Computed values

| Compound | Symmetry | Method | Result |
|---|---|---|---|
| Ba2Pb | Pnma, orthorhombic | PBE | unit cell volume 556.4 Å³; number of formula units Z 4; volume per atom 46.37 Å³ |
| MgNi4Y | F-43m, cubic | r2SCAN | unit cell volume (Z = 4) 334.8 Å³ |
| O7Sb2Sr2 | Fd-3m, cubic | HSE06 | unit cell volume 1178 Å³; number of formula units Z 8 |
| Rb3K2LiBi2 | R-3m | rev-vdW-DF2 | unit cell volume (hexagonal axes) 1026 Å³; number of formula units Z 3 |
| Ge4SiSn5 | Cm, monoclinic | revTPSS | unit cell volume 567.4 Å³; number of formula units Z 2 |
| PtSSn | Pca2_1, orthorhombic | r2SCAN+rVV10 | unit cell volume (Z = 4) 231.1 Å³; volume per atom 19.26 Å³ |
| K2Li2Se4Ti | C222, orthorhombic | PBEsol | unit cell volume 472.1 Å³; number of atoms in the cell 18 |
| Th2AsI2 | R-3m | PBE | unit cell volume (hexagonal axes, Z = 3) 558.1 Å³ |
| CuInSn | I4mm, tetragonal | PBE+D3(BJ) | unit cell volume 122.2 Å³; number of atoms in the cell 6; volume per atom 20.37 Å³ |
| N2Ta3 | Cm, monoclinic | r2SCAN | unit cell volume (Z = 32) 1965 Å³ |
| FRb3Se | Pm-3m, cubic | r2SCAN+D3(BJ) | unit cell volume (Z = 1) 151.7 Å³ |
| BGa2N2P | Imm2, orthorhombic | PET-MAD-S 1.6 (machine-learned potential) | unit cell volume 138.7 Å³; number of atoms in the cell 12 |
| Ga8N5P3 | P3m1, trigonal | PET-OMAD-S+D3(BJ) (machine-learned potential) | unit cell volume 223.1 Å³; number of atoms in the cell 16; volume per atom 13.94 Å³ |
| TiAu2 | P6/mmm | SCAN+rVV10 | unit cell volume 48.87 Å³; number of formula units Z 1; volume per atom 16.29 Å³ |
| C13H8AgF3N2O3S2 | P-1, triclinic | r2SCAN+rVV10 | unit cell volume 712.3 Å³; number of atoms in the cell 64; volume per atom 11.13 Å³ |
| As2Li4Sr | R-3m, rhombohedral | r2SCAN+rVV10 | unit cell volume (hexagonal axes) 399.2 Å³; number of formula units Z 3; volume per atom 19.01 Å³ |